When PbMo6Se8 Chevrel phase is calculated with r²SCAN, the volume of the conventional unit cell (hexagonal axes, Z = 3) is 972.0 Å³ and the volume per atom is 21.60 Å³.

We ran HSE on tetragonal NaCuC2 [P4/mmm, no. 123] and found that its unit cell volume (Z = 1) is 70.85 Å³.

We ran r²SCAN on orthorhombic Rb2Au3Tl [Pmma, no. 51] and found that its unit cell volume (12 atoms) is 356.4 Å³ and its volume per atom is 29.70 Å³.

When tetragonal Hf8W [I4/mmm, no. 139] is calculated with PET-OMAD-S (machine-learned potential), the unit cell volume is 374.3 Å³ and the number of atoms in the cell is 18.

When tetragonal Ba2Zr6BBr17 [I4/m, no. 87] is calculated with r2SCAN+rVV10, the unit-cell volume is 1489 Å³ and the number of atoms in the cell is 52.

When trigonal CsNaMoCl6 [P312, no. 149] is calculated with GGA-PBEsol, the unit cell volume (9 atoms) is 299.0 Å³.

When tetragonal NaLiRaSnSe4 [I-4, no. 82] is calculated with GGA-PBEsol, the cell volume V (Z = 2) is 454.6 Å³.

We ran r2SCAN+U on cubic LiAlCr4O8 [F-43m, no. 216] and found that its unit cell volume (56 atoms) is 551.0 Å³.

We ran PET-OMAD-S (machine-learned potential) on trigonal SrMgCu2Hg2 [P-3m1, no. 164] and found that its unit cell volume is 125.6 Å³ and its number of atoms in the cell is 6.

We ran GGA-PBE on tetragonal LaNaOS [P4/nmm, no. 129] and found that its unit-cell volume is 161.3 Å³, its number of formula units Z is 2 and its volume per atom is 20.16 Å³.

When tetragonal LaY4Al5 [P4/mmm, no. 123] is calculated with r²SCAN, the unit cell volume (Z = 1) is 242.0 Å³.

We ran vdW-DF3-opt1 on cubic YRhTe [F-43m, no. 216] and found that its volume of the unit cell (12 atoms) is 271.7 Å³.

We ran r²SCAN on orthorhombic Ag2CdTiSe2Te2 [Fmm2, no. 42] and found that its unit cell volume is 940.8 Å³ and its number of formula units Z is 4.

We ran WC on hexagonal GaP and found that its unit cell volume (Z = 2) is 82.38 Å³.

We ran GGA-PBE on Rh and found that its unit cell volume is 55.93 Å³, its number of atoms in the cell is 4 and its volume per atom is 13.98 Å³.

We ran r²SCAN on Ba3LaRu2Ta2O12 [P-4m2] and found that its volume of the conventional unit cell (20 atoms) is 264.8 Å³ and its volume per atom is 13.24 Å³.

We ran GGA-PBEsol on Ba2BiTaO6 [P4/mmm] and found that its unit-cell volume (10 atoms) is 156.3 Å³.

When rhombohedral KSc2Ta2N5 [R-3m, no. 166] is calculated with r2SCAN+rVV10, the cell volume V (hexagonal axes, Z = 3) is 358.2 Å³.

We ran GGA-PBEsol on MgZnO2 [P-6m2] and found that its volume of the conventional unit cell (4 atoms) is 44.77 Å³.

When triclinic C8H6CrS4 [P-1, no. 2] is calculated with rVV10, the volume of the conventional unit cell (Z = 2) is 555.9 Å³.

We ran r2SCAN+rVV10 on rhombohedral Sc4PtNi2Sn [R-3m, no. 166] and found that its conventional cell volume (hexagonal axes) is 424.6 Å³ and its number of atoms in the cell is 24.

When witherite (BaCO3) [Pnma, no. 62] is calculated with GGA-PBE, the cell volume is 322.8 Å³ and the number of atoms in the cell is 20.

When CrNi5 [P4/mmm] is calculated with PET-OMat-S (machine-learned potential), the unit-cell volume is 64.97 Å³, the number of formula units Z is 1 and the volume per atom is 10.83 Å³.

We ran GGA-PBE on cubic AuAgZn2 [Fm-3m, no. 225] and found that its volume of the conventional unit cell is 257.5 Å³ and its number of formula units Z is 4.

We ran GGA-PBE on tetragonal ordered Ge0.5Si0.5C [P-4m2, no. 115] and found that its unit cell volume (4 atoms) is 45.26 Å³ and its volume per atom is 11.32 Å³.

We ran OFR2 on trigonal AgInS2 [P3m1, no. 156] and found that its unit cell volume (4 atoms) is 97.47 Å³ and its volume per atom is 24.37 Å³.

We ran PET-OMat-S (machine-learned potential) on Sc2Ni2SnS [R3m] and found that its cell volume (hexagonal axes) is 316.5 Å³ and its number of atoms in the cell is 18.

We ran GGA-PBE on monoclinic ordered Sc0.8In0.2N [C2/m, no. 12] and found that its cell volume (20 atoms) is 235.9 Å³.

We ran MACE-MPA-0+D3(BJ) (machine-learned potential) on hexagonal CaCdOSe [P63mc, no. 186] and found that its unit cell volume is 165.3 Å³ and its number of atoms in the cell is 8.

We ran HISS on orthorhombic ordered KNa1.5Li0.5NiO2 [C222, no. 21] and found that its unit-cell volume is 370.3 Å³ and its number of atoms in the cell is 24.

When trigonal CoTeSe [P3m1, no. 156] is calculated with r2SCAN+rVV10, the unit cell volume (3 atoms) is 60.18 Å³.

When tetragonal SrAg2AuGa4 [I4/mmm, no. 139] is calculated with MACE-MPA-0 (machine-learned potential), the unit cell volume is 697.7 Å³, the number of atoms in the cell is 32 and the volume per atom is 21.80 Å³.